Simulation summary

r2SCAN+rVV10 run on Ag2BiSbTe4 (I-4m2, No. 119) finished: minimum silver–tellurium bond distance d_min = 2.99 Å, minimum bismuth–tellurium bond distance d_min = 3.05 Å, minimum antimony–tellurium bond distance d_min = 3.05 Å
r²SCAN run on ScHfGe (P4/nmm) finished: σ_abs/V for a small spherical nanoparticle in water at λ = 400–700 nm = 15 μm²/μm³, σ_abs/V for a small spherical nanoparticle in water at λ = 700–1350 nm = 5.8 μm²/μm³
r²SCAN run on Li3Sc3USe8 (R-3m, No. 166) finished: minimum scandium–selenium bond distance d_min = 2.72 Å, minimum lithium–selenium bond distance d_min = 2.81 Å, minimum uranium–selenium bond distance d_min = 2.82 Å
PBEsol+DMFT at 600 K with a fixed double counting run on Cr2Mn4GeSiC2 (Amm2), double counting: fixed, bands: pbesol, kelvin: 600 finished: magnetic-ion character at the poorer band edge in DMFT, set to 0 if gapless or if a wide band determines the gap = 0.00 %
r²SCAN run on ZrSe (P6_3/mmc, No. 194) finished: Drude plasma frequency = 3.36 eV, r.m.s. Fermi speed = 4.72 ×10⁵ m/s, product of electrical resistivity ρ and carrier mean free path λ = 24.7 ×10⁻¹⁶ Ω m², lowest Drude plasma frequency = 3.31 eV, highest plasma frequency ω_p in any direction = 3.45 eV, ρλ product along the best axis = 24.0 ×10⁻¹⁶ Ω m²
r2SCAN+rVV10 run on KTaSe3 (P6_3mc, No. 186) finished: real permittivity ε′ at 633 nm = 14, imaginary part of the relative permittivity at 633 nm = 8.9
HSE run on FeSn2F6 (P2_1/c, No. 14) finished: calculated electronic band gap = 3.52 eV
r²SCAN run on Mg3Cu2 (P-3m1) finished: number of 3d electrons per copper atom in filled states = 9.9, barycentre of the filled part of the Cu 3d band referenced to the Fermi energy = -3.14 eV
optB88-vdW run on ScZr2In3 (Cmmm, No. 65) (remark: doubtful: it includes the strain energy of another functional's geometry) finished: enthalpy of formation = -0.34 eV atom⁻¹
HSE06+D3 run on beta-O (R-3m, No. 166) finished: calculated electronic band gap = 4.27 eV
r2SCAN-L run on Mg2CdN2 (I4/mmm), on the lattice of Mg2ZnN2 finished: DOS within ~0.2 eV of E_F = 0.152 states/eV per atom
r²SCAN run on ordered PdGe0.25Si0.75 (Pm, No. 6) finished: imaginary part of the dielectric constant due to interband transitions at 0.5 eV = 39, imaginary part of the dielectric constant due to interband transitions at 0.75 eV = 24, imaginary part of the dielectric constant due to interband transitions at 1 eV = 20, imaginary part of the dielectric constant due to interband transitions at 1.25 eV = 15, imaginary part of the dielectric constant due to interband transitions at 1.5 eV = 15, imaginary part of the dielectric constant due to interband transitions at 2 eV = 19
r2SCAN+rVV10 run on Cu2HgGeTe2Se2 (C2, No. 5) finished: Cu-projected ⟨ω_ph⟩ = 124 cm-1, Hg-projected ⟨ω_ph⟩ = 60 cm-1, Ge-projected ⟨ω_ph⟩ = 181 cm-1, Te-projected ⟨ω_ph⟩ = 118 cm-1, Se-projected ⟨ω_ph⟩ = 153 cm-1
r²SCAN run on Nb7MoC4 (P3m1, No. 156) finished: enthalpy of formation = -0.56 eV atom⁻¹
band alignment (HSE06, as a correction to r2SCAN+rVV10) run on WBS4 (P21), (001) surface, atoms: as cut, against: water finished: CBM energy above the H⁺/H₂ level at pH 7 (HSE06) = 0.54 eV, E(O₂/H₂O) − E_V (HSE06, pH 7) = 0.68 eV, lesser of the available HER and OER overpotentials in neutral water at the HSE06 level = 0.54 eV
r2SCAN shifted to the HSE06 gap run on Li3EuMnN3 (R-3) finished: calculated absorption onset relative to the band gap = 0.01 eV, direct absorption onset at α = 10 μm⁻¹ = 1.20 eV, ideal solar conversion efficiency of a 0.5 micron thick PV cell without phonon-assisted absorption = 33.2 %